Calculated properties

When Li6MgMoO6F2 (Fm-3m) is calculated with DFT (r2SCAN), the theoretical density is 3.70 g/cc, the energy relative to competing phases is 13 meV atom⁻¹ and the cohesive energy per atom is 4.81 eV per atom.
When Nd8Ti8O19Se9 (Pm) is calculated with hybrid DFT (HSE06) (remark: 4f levels left out), the calculated energy band gap is 1.4 eV.